compound & symmetry & system & functional & remark & result \\
\hline
Fe-Au-Ag compound Fe₂Au₆Ag & C2/m, No. 12 & - & PBEsol & - & density of states within about 0.2 eV of the Fermi energy 0.918 states/eV per atom; DOS spin polarization near EF -68.74 %; largest local magnetic moment (spin contribution) 3.080 μ_B \\
Ti3Ge & I4/mmm & - & MS2 & - & density of states within about 0.2 eV of the Fermi energy 0.890 states/eV per atom; average Fermi velocity 2.656 10⁵ m/s \\
Ti2NbCu6 & P6/mmm & at 4.5 GPa & rVV10 & - & density of states within about 0.2 eV of the Fermi energy 0.544 states/eV per atom \\
AuGe₂SiP₄ & Fmm2, No. 42 & - & HSE06 & doubtful: the cell's symmetry or starting geometry may have kept it from a lower structure & density of states within about 0.2 eV of the Fermi energy 0.268 states/eV per atom \\
tetratantalum hafnium pentacarbide(001) surface & I4/m, No. 87 & 4.5 Å thick layer & r2SCAN & - & density of states within about 0.2 eV of the Fermi energy 0.339 states/eV per atom \\
tantalum nitride Ta₄N₃ & I4/mmm, No. 139 & - & SG4 & - & density of states within about 0.2 eV of the Fermi energy 0.327 states/eV per atom \\
ordered NiWSi₁.₅Ge₀.₅ & P4mm, No. 99 & - & optPBE-vdW & - & density of states within about 0.2 eV of the Fermi energy 0.786 states/eV per atom \\
Nb-Fe compound NbFe₂ & Fd3̄m, No. 227 & - & MN15-L & - & density of states within about 0.2 eV of the Fermi energy 0.880 states/eV per atom; DOS spin polarization near EF 15.99 %; largest local magnetic moment (spin contribution) 2.835 μ_B \\
Ca-Zn-Cd compound Ca₃Zn₃Cd & Imm2, No. 44 & - & HSE06 & - & density of states within about 0.2 eV of the Fermi energy 0.579 states/eV per atom \\
Au-Mg compound Au₄Mg₃ & Immm, No. 71 & lattice parameters set to Au₄Ag₃ values & HSEsol & - & density of states within about 0.2 eV of the Fermi energy 0.231 states/eV per atom \\
hafnium zirconium nitride HfZrN & P3m1, No. 156 & - & MS2 & - & density of states within about 0.2 eV of the Fermi energy 0.876 states/eV per atom; average Fermi velocity 2.806 10⁵ m/s \\
calcium cobalt aluminum oxide Ca₂CoAlO₆ & C2/m, No. 12 & lattice parameters set to Ca₂IrAlO₆ values & OFR2 & - & density of states within about 0.2 eV of the Fermi energy 0.514 states/eV per atom; DOS spin polarization near EF -99.15 %; largest local magnetic moment (spin contribution) 1.011 μ_B \\